Calculated properties

crystal	space group	method	remark	result
MoTa2W3	Cmm2	optPBE-vdW	-	unit-cell volume 201.8 Å³; number of atoms in the cell 12
HfNbPtS6	P3m1	r2SCAN+D3(BJ)	-	unit-cell volume (Z = 1) 181.3 Å³; volume per atom 20.15 Å³
TlBaPtTaO6	F-43m, cubic	r2SCAN meta-GGA	-	unit-cell volume 524.8 Å³; number of atoms in the cell 40; volume per atom 13.12 Å³
Os2PO5	I4_1/amd, tetragonal	CHGNet 0.3.0 (machine-learned potential)	-	unit-cell volume (32 atoms) 377.3 Å³
HgCdSeTe	Pmn21	SevenNet-l3i5 (machine-learned potential)	-	unit-cell volume 267.3 Å³; number of formula units Z 2
geikielite (magnesium metatitanate)	R-3, rhombohedral	rigid-ion Morse (force field)	-	unit-cell volume (hexagonal axes, Z = 6) 317.1 Å³
CoVO4	Cmmm, orthorhombic	DFT (PBEsol)	-	unit-cell volume (Z = 2) 107.8 Å³
BaPdZnAs2	I-4m2, tetragonal	r2SCAN meta-GGA	-	unit-cell volume (10 atoms) 222.7 Å³; volume per atom 22.27 Å³
LaYMg4	F-43m, cubic	r2SCAN meta-GGA	-	unit-cell volume 651.6 Å³; number of formula units Z 4
AlGa2N3	Imm2	DFT (PBEsol)	-	unit-cell volume (12 atoms) 132.7 Å³; volume per atom 11.06 Å³
Zr2Ni2In	Cmmm, orthorhombic	r2SCAN meta-GGA	-	unit-cell volume (Z = 2) 176.3 Å³; volume per atom 17.63 Å³
Na2SbNbO6	Fm-3m, cubic	DFT (PBE)	-	unit-cell volume (40 atoms) 497.7 Å³
TlBiCl6	C2/m, monoclinic	vdW-DF3-opt2	-	unit-cell volume 452.5 Å³; number of formula units Z 2
RhIrAl2	Fm-3m	BEEF-vdW	-	unit-cell volume (Z = 4) 219.3 Å³; volume per atom 13.71 Å³
Fe2Ni2Ir5	C2/m, monoclinic	r2SCAN meta-GGA	-	unit-cell volume (18 atoms) 236.7 Å³
Zr2RuCo	R-3m, rhombohedral	r2SCAN meta-GGA	not the ground state	unit-cell volume (hexagonal axes) 204.2 Å³; number of atoms in the cell 12; volume per atom 17.01 Å³
Cd3Zn2Te5	Imm2	Stillinger-Weber (force field)	-	unit-cell volume (20 atoms) 632.3 Å³; volume per atom 31.61 Å³
Ru4Co2PdNi	Amm2, orthorhombic	r2SCAN meta-GGA	doubtful	unit-cell volume (16 atoms) 204.3 Å³; volume per atom 12.77 Å³
ordered Cd0.2Hg0.8Se0.4Te0.6	R3m, rhombohedral	GAM	-	unit-cell volume (hexagonal axes, 30 atoms) 1099 Å³
In2GaAlP4	I-4, tetragonal	DFT (PBEsol)	-	unit-cell volume 362.3 Å³; number of formula units Z 2
Au4Si	I-42m, tetragonal	r2SCAN meta-GGA	-	unit-cell volume (10 atoms) 180.4 Å³; volume per atom 18.04 Å³
VP2O7	P2_1, monoclinic	r2SCAN+U	-	unit-cell volume (20 atoms) 251.6 Å³
Sc2Te	P4/nmm, tetragonal	DFT (PBE)	-	unit-cell volume 137.5 Å³; number of atoms in the cell 6
WMo2Ru5	Fmm2, orthorhombic	r2SCAN+SOC	-	unit-cell volume (Z = 4) 458.3 Å³
BN (boron nitride)	P-6m2, hexagonal	optB88-vdW	-	unit-cell volume 12.17 Å³; number of formula units Z 1; volume per atom 6.086 Å³
W3Be2B2	Imm2, orthorhombic	r2SCAN meta-GGA	-	unit-cell volume (14 atoms) 141.7 Å³
Nb3B2	P4/mbm, tetragonal	MACE-MPA-0 (machine-learned potential)	-	unit-cell volume 128.1 Å³; number of atoms in the cell 10
Rh2Co3PtAl2	Pmmm, orthorhombic	r2SCAN meta-GGA	-	unit-cell volume (8 atoms) 104.6 Å³
Ga4AlP4Sb	Imm2, orthorhombic	HSE06 hybrid DFT	-	unit-cell volume 438.7 Å³; number of formula units Z 2
TiO2 (titania)	C2/m, monoclinic	HSE06 hybrid DFT	-	unit-cell volume 196.0 Å³; number of atoms in the cell 18
NiP2 (nickel diphosphide)	Pnnm, orthorhombic	DFT (PBE)	-	unit-cell volume (Z = 2) 83.63 Å³
Na2Pd3	Immm	BEEF-vdW	-	unit-cell volume 215.5 Å³; number of atoms in the cell 10